According to DFT-PBEsol, W2Ru3Ni (#1) has a volume of the unit cell (Z = 1) of 82.67 Å³.
At the DFT (r2SCAN) level, Y3Ga9Al2 (#71) shows a volume of the unit cell of 525.3 Å³, a number of atoms in the cell of 28 and a volume per atom of 18.76 Å³.
According to HSE12, HfTiNbPb (#99) has a volume of the unit cell of 79.88 Å³, a number of atoms in the cell of 4 and a volume per atom of 19.97 Å³.
According to MACE-MPA-0 (machine-learned potential), TiTaCr (Imma) has a volume of the unit cell of 184.4 Å³, a number of atoms in the cell of 12 and a volume per atom of 15.36 Å³.
According to hybrid DFT (HSE06), KNaAg2C4N4 (#10) has a volume of the unit cell of 262.0 Å³ and a number of atoms in the cell of 12.
According to DFT-PBE, W5MoN6 (P-6m2) has a volume of the unit cell of 124.3 Å³, a number of formula units Z of 1 and a volume per atom of 10.36 Å³.
At the optPBE-vdW level, Mg5CdTe6 (#157) shows a volume of the unit cell (Z = 1) of 418.2 Å³.
According to DFT-PBE, Pd7Ni6Hg6Al7 (#148) has a volume of the unit cell (hexagonal axes) of 1201 Å³, a number of formula units Z of 3 and a volume per atom of 15.40 Å³.
According to r²SCAN+U, CaMoO3 (Pnma) has a volume of the unit cell of 239.8 Å³ and a number of atoms in the cell of 20.
At the r²SCAN-L level, Ta2MoN3 (#155) shows a volume of the unit cell (hexagonal axes) of 192.1 Å³ and a number of atoms in the cell of 18.
At the DFT (r2SCAN) level, SrMgIn2O5 (P21/m) shows a volume of the unit cell of 931.0 Å³, a number of formula units Z of 8 and a volume per atom of 12.93 Å³.
According to DFT-PBEsol, FeCoSn4 (#97) has a volume of the unit cell of 214.4 Å³, a number of formula units Z of 2 and a volume per atom of 17.87 Å³.
According to DFT (r2SCAN), YZrAl3C4 (#186) has a volume of the unit cell of 227.7 Å³, a number of formula units Z of 2 and a volume per atom of 12.65 Å³.
According to DFT-PBEsol, Sr2ZrTiO6 (#225) has a volume of the unit cell of 516.6 Å³ and a number of atoms in the cell of 40.
According to r²SCAN+rVV10, La4Se2Cl3 (P-3m1) has a volume of the unit cell of 251.7 Å³ and a number of formula units Z of 1.
At the optB86b-vdW level, germanium diphosphide (#164) shows a volume of the unit cell of 49.26 Å³ and a number of formula units Z of 1.